DFT results

When GaGe6Sb [I-42m] is calculated with r2SCAN, the unit cell volume (Z = 2) is 390.9 Å³.

We ran r2SCAN on monoclinic P2W and found that its volume of the unit cell (12 atoms) is 176.5 Å³ and its volume per atom is 14.71 Å³.

When AgLa2 [P4/mmm] is calculated with r2SCAN, the volume of the conventional unit cell (6 atoms) is 185.6 Å³.

When SnMoS3Se [P3m1] is calculated with r2SCAN+rVV10, the unit cell volume (6 atoms) is 128.1 Å³ and the volume per atom is 21.36 Å³.